Simulation summary

When V3O2F4 (Pmn21, no. 31) is calculated with RPBE, the total spin moment per formula unit is 7.00 μB. We ran DFT (r2SCAN) on Co2Ni2Cu3 (C2/m, no. 12) (remark: another spin order may be lower) and found that its total spin moment per formula unit is 5.06 μB. We ran rSCAN on CdNiO2 (P3m1, no. 156) (remark: another spin order may be lower) and found that its total spin moment per formula unit is 2.04 μB. We ran revTPSS on SrO (strontium monoxide) (P-3m1, no. 164) and found that its total spin moment per formula unit is 0.00 μB. When Fe9Mo3Co2 (Amm2, no. 38) is calculated with DFT (PBEsol) (remark: another spin order may be lower), the total spin moment per formula unit is 20.32 μB. We ran hybrid DFT (HSE06) on potassium blue bronze (K3Mo10O30) and found that its total spin moment per formula unit is 1.00 μB. We ran DFT (r2SCAN) on Cs2Te3 (Cmc21, no. 36) and found that its total spin moment per formula unit is 0.00 μB. When Sc5O5N (Cm, no. 8) is calculated with DFT (r2SCAN), the total spin moment per formula unit is 0.00 μB. We ran DFT (r2SCAN) on Nd6Ti8O25 (Cmc21, no. 36) (remark: 4f moments left out) and found that its total spin moment per formula unit is 0.00 μB. We ran DFT (r2SCAN) on Ba12La7TmTi8Nb8O60 (P3m1) (remark: 4f moments left out) and found that its total spin moment per formula unit is 0.00 μB. We ran DFT (r2SCAN) on CsCrCl2F (P3121, no. 152) and found that its total spin moment per formula unit is 4.0 μB. When U2V2O11 (uranyl pyrovanadate) (C2/m, no. 12) is calculated with r2SCAN+rVV10, the total spin moment per formula unit is 0.00 μB. When Li2SrHf2N4 (R-3m) is calculated with DFT (r2SCAN), the total spin moment per formula unit is 0.00 μB. We ran PBEsol+SOC on Fe2Ni3Cu (P4/mmm, no. 123) (remark: another spin order may be lower) and found that its total spin moment per formula unit is 6.75 μB. When SrBi2Te4 (R-3m) is calculated with DFT (r2SCAN), the total spin moment per formula unit is 0.00 μB. When HfVPtS6 (Cm, no. 8) is calculated with HISS (remark: another spin order may be lower), the total spin moment per formula unit is 1.00 μB.